Calculated properties

HSE06 predicts that substitutional S next to a native C interstitial in diamond (carbon) (remark: the host may rearrange around S_C–C_i(0)) has a binding energy E_b (positive means attraction) for (S_C–C_i)^{×} formed from S_C^{×} + C_i^{×} of 5.85 eV. HSE06 gives Zr replacing Y next to Zr replacing Y in cubic yttrium(III) oxide a binding energy E_b (positive means attraction) for Fermi level at the host's own trapped hole's level of -0.31 eV, a binding energy E_b (positive means attraction) for Fermi level in the middle of the gap of -0.31 eV, a binding energy E_b (positive means attraction) for Fermi level at the conduction band minimum of -0.08 eV and a binding energy E_b (positive means attraction) for neutral defects of 0.28 eV.